Computed values

| compound | symmetry | system | functional | remark | electron effective mass [electron masses] |
|---|---|---|---|---|---|
| MgZr4O9 | No. 12 | - | r2SCAN meta-GGA | - | 2.80 |
| Cs2CaTe2 | No. 72 | - | r2SCAN+rVV10 | - | 0.32 |
| In2H2I3Br | Fmm2 | - | r2SCAN meta-GGA | - | 0.28 |
| Sr6Te2SeI6 | C2/m | - | r2SCAN+D3(BJ) | doubtful | 0.67 |
| CsLiTeBr4Cl2 | No. 5 | at a pressure of 4 GPa | HSE06 hybrid DFT | - | 0.83 |
| KTl2TaSe4 | No. 121 | - | GAM | - | 1.39 |
| K3Pm2TmTe6 | No. 12 | - | r2SCAN+rVV10 | - | 0.49 |
| Ag2ZnI4 | No. 111 | - | GFN1-xTB (tight binding) | - | 0.37 |
| Ra6ThO8 | No. 225 | - | r2SCAN meta-GGA | - | 0.50 |
| CuInV4S8 | No. 119 | - | r2SCAN meta-GGA | - | 4.00 |
| Rb2KPb2F7 | No. 12 | - | r2SCAN meta-GGA | - | 0.72 |
| C7H8Cl2O4 | No. 5 | at a pressure of 4 GPa | rev-vdW-DF2 | - | 4.25 |